In3ZnMg2 (Cm); r2SCAN; worst-axis ρ0λ: 11.2 ×10⁻¹⁶ Ω m²